{"formula": "MgZn2(AsO4)2", "sg": "P21/c", "case": "As vacancy, in the growth that favours it most", "xc": "r²SCAN with HSE06 band edges", "E_f(q = -3, E_F = E_VBM) [eV]": 15.78, "E_f(q = -4, E_F = E_VBM) [eV]": 20.28, "E_f(q = -5, E_F = E_VBM) [eV]": 24.56}